DFT results

r2SCAN meta-GGA gives RbNiSe2 [I-4m2] a cell volume V of 204.1 Å³ and a number of atoms in the cell of 8. TPSS predicts that V4MnIr5 [P4/mmm] (remark: doubtful) has a unit-cell volume of 136.6 Å³ and a number of formula units Z of 1. r2SCAN+rVV10 gives Cu7Zn2Ga2 [Imm2] a unit cell volume (Z = 2) of 276.8 Å³. vdW-DF2 predicts that PbHgSeTe [P2/m] has a unit cell volume of 268.8 Å³ and a number of atoms in the cell of 8. r2SCAN+rVV10 gives LiLa2O2(PO4) [C2] a volume of the conventional unit cell (Z = 2) of 266.2 Å³. DFT (PBEsol) predicts that zinc-blende MgSe [F-43m] has a conventional cell volume (Z = 4) of 209.2 Å³. r2SCAN meta-GGA gives AgPd [I41/amd] a unit-cell volume (8 atoms) of 128.0 Å³. PET-MAD-S 1.6 (machine-learned potential) predicts that SnPb3C2Ge2 [R3m] has a volume of the conventional unit cell (hexagonal axes, 24 atoms) of 557.4 Å³. r2SCAN+U gives LiCu2O2 [Pnma] a cell volume V (20 atoms) of 200.4 Å³ and a volume per atom of 10.02 Å³. r2SCAN meta-GGA predicts that Ag5ZnGa2 [Pbam] has a unit-cell volume (16 atoms) of 264.8 Å³. r2SCAN meta-GGA gives CsTi15N18 [P-31m] a unit cell volume of 404.9 Å³ and a number of atoms in the cell of 34. r2SCAN meta-GGA gives ScInN2 [P2/m] a unit cell volume (12 atoms) of 145.1 Å³ and a volume per atom of 12.09 Å³.